Computed values

formula  space group  functional  result
cubic BiBO₃  No. 198  r²SCAN  unit cell volume (Z = 4) 451.6 Å³
orthorhombic W₂AgNi  No. 47  PBE  unit cell volume 60.21 Å³; number of atoms in the cell 4
tetragonal EuGd₃Al₄  No. 139  PBE  conventional cell volume 393.8 Å³; number of atoms in the cell 16
Bi2S2Te  Fmmm  PBEsol  volume of the unit cell 535.4 Å³; number of atoms in the cell 20
pyrophanite (MnTiO3)  R-3  PBE  unit cell volume (hexagonal axes, Z = 6) 327.3 Å³; volume per atom 10.91 Å³
Pd2Au3In3  P-62m  r²SCAN  unit cell volume (8 atoms) 147.8 Å³; volume per atom 18.48 Å³
Li6H5F  C2/m  PET-OMAD-S (machine-learned potential)  cell volume V 189.9 Å³; number of formula units Z 2
monoclinic Mg₈Si₃GeO₁₆  No. 6  PBEsol  volume of the conventional unit cell 294.2 Å³; number of atoms in the cell 28
rhombohedral Al₄C  No. 166  SevenNet-l3i5 (machine-learned potential)  unit-cell volume (hexagonal axes, Z = 9) 892.3 Å³; volume per atom 19.83 Å³
monoclinic Ag₂GeO₃  No. 9  PBEsol  unit cell volume 354.4 Å³; number of atoms in the cell 24
Pt2Pd3Si4  P3m1  PET-OMat-S (machine-learned potential)  unit cell volume 147.7 Å³; number of formula units Z 1
monoclinic CuSc₄Nb₅O₂₀  No. 13  r²SCAN  unit-cell volume 685.2 Å³; number of atoms in the cell 60
cubic LiSiB  No. 216  r²SCAN  volume of the conventional unit cell (Z = 4) 124.4 Å³
orthorhombic TaRuIrAl  No. 47  vdW-DF-cx  unit cell volume 59.23 Å³; number of atoms in the cell 4
orthorhombic BaSr₂Pd₂  No. 36  SevenNet-0 (machine-learned potential)  unit cell volume 697.7 Å³; number of formula units Z 4
monoclinic Y₃BiSe₆  No. 11  r2SCAN+rVV10  volume of the unit cell (Z = 2) 503.8 Å³